Calculated properties

Crystal & Space group & Functional & Result \\
\hline
CGeY2 & P6_3/mmc, No. 194 & SevenNet-l3i5 (machine-learned potential) & unit cell volume (8 atoms) 166.4 Å³ \\
Au5Pd6Zr & Cmmm, No. 65 & r²SCAN & unit cell volume (Z = 2) 392.4 Å³ \\
CuSe3SrTi & Cmcm, No. 63 & r²SCAN & unit cell volume 524.4 Å³; number of atoms in the cell 24; volume per atom 21.85 Å³ \\
Ag2CuAl & P4mm & MS-B86bl & unit cell volume 60.40 Å³; number of formula units Z 1; volume per atom 15.10 Å³ \\
Al20BaSi4Sr5 & P4/mmm, No. 123 & r²SCAN & unit cell volume 653.4 Å³; number of formula units Z 1 \\
L12 Al3Sc & - & CHGNet 0.3.0 (machine-learned potential) & unit cell volume 69.49 Å³; number of formula units Z 1 \\
Cu2CdSnS4 & I-4 & PBEsol & unit cell volume 331.0 Å³; number of formula units Z 2; volume per atom 20.69 Å³ \\
Nb5VN6 & P-6 & SCAN & unit cell volume (12 atoms) 132.5 Å³ \\